Calculated properties

We ran rev-vdW-DF2 on Sb2RuCoO6 (P4mm) (remark: another spin order may be lower) and found that its magnetic moment is 3.34 μB/formula unit. We ran r2SCAN+U on NaLiNi2O4 (C2/m) and found that its magnetic moment is 0.00 μB/formula unit. When SrZnF4 (I4_1/amd) is calculated with DFT-r2SCAN, the magnetic moment is 0.00 μB/formula unit. We ran DFT-r2SCAN on Mn5P (Cmmm) and found that its magnetic moment is 2.56 μB/formula unit. We ran DFT-r2SCAN on Mn3CoB4 (Pm) and found that its magnetic moment is 6.71 μB/formula unit. We ran r2SCAN+rVV10 on RaPo (Fm-3m) and found that its magnetic moment is 0.00 μB/formula unit. When SnGe4 (I4_1/a) is calculated with DFT-r2SCAN, the magnetic moment is 0.00 μB/formula unit. We ran DFT-PBE on NiCoF2Cl2 (Cmmm) (remark: another spin order may be lower) and found that its magnetic moment is 1.00 μB/formula unit. We ran r2SCAN+rVV10 on CoNi2Zn2P2S2 (P1) (remark: the magnetic order is undecided) and found that its magnetic moment is 0.11 μB/formula unit. When LaGdCuO4 (Cmmm) is calculated with DFT-PBEsol (remark: another spin order may be lower), the magnetic moment is 7.00 μB/formula unit. We ran DFT-PBEsol on half-Heusler ErNiSb (F-43m) (remark: other calculations of this phase find no net moment) and found that its magnetic moment is 2.85 μB/formula unit. When Zr6AlN (R-3) is calculated with DFT-r2SCAN, the magnetic moment is 0.00 μB/formula unit. We ran r2SCAN+U on CaCo3As8O16 (P-4n2) and found that its magnetic moment is 0.00 μB/formula unit. We ran DFT-r2SCAN on TaW (Fd-3m) and found that its magnetic moment is 0.00 μB/formula unit. When Nb4RuCo4Ni (P4/mmm) is calculated with DFT-PBEsol (remark: doubtful; another spin order may be lower), the magnetic moment is 2.85 μB/formula unit. When MnB2 (P6/mmm) is calculated with DFT-r2SCAN (remark: not the ground state), the magnetic moment is 2.06 μB/formula unit. We ran r2SCAN+rVV10 on Chevrel phase HoMo6S8 (remark: 4f moments left out) and found that its magnetic moment is 0.00 μB/formula unit. When CsAgBeS2 (Cmme) is calculated with DFT-r2SCAN, the magnetic moment is 0.00 μB/formula unit. When colquiriite-type LiSrGaF6 (P-31c) is calculated with DFT-PBE, the magnetic moment is 0.00 μB/formula unit. We ran DFT-r2SCAN on RaSiO3 (P2_12_12_1) and found that its magnetic moment is 0.00 μB/formula unit. We ran DFT-PBE on Y2Ni3Si5 (Ibam) and found that its magnetic moment is 0.00 μB/formula unit. We ran DFT-r2SCAN on NaMn2SbSe (I4_1md) and found that its magnetic moment is 0.00 μB/formula unit. When Ra3Gd2MoO9 (P-3m1) is calculated with DFT-r2SCAN, the magnetic moment is 14.00 μB/formula unit. When TlZrSe2 (P63/mmc) is calculated with DFT-r2SCAN, the magnetic moment is 0.00 μB/formula unit. When LaZnGa3 (I4mm) is calculated with DFT-r2SCAN, the magnetic moment is 0.00 μB/formula unit. We ran rVV10 on TiAl3-type TaPd3 and found that its magnetic moment is 0.00 μB/formula unit. When cubic perovskite monostrontium ruthenate is calculated with SCAN (remark: doubtful), the magnetic moment is 2.04 μB/formula unit. When Ru2GaAs (P2_1) is calculated with r2SCAN+rVV10, the magnetic moment is 0.00 μB/formula unit. We ran r2SCAN+rVV10 on AgZn2GaS4 (I-42m) and found that its magnetic moment is 0.00 μB/formula unit. When CuFeSe2O8 (C2/m) is calculated with PBE+U, the magnetic moment is 0.00 μB/formula unit. We ran r2SCAN+rVV10 on BiSbTe (Pnma) and found that its magnetic moment is 0.00 μB/formula unit. When GaNb4S8 (R3m) is calculated with DFT-r2SCAN (remark: the magnetic order is undecided), the magnetic moment is 1.00 μB/formula unit.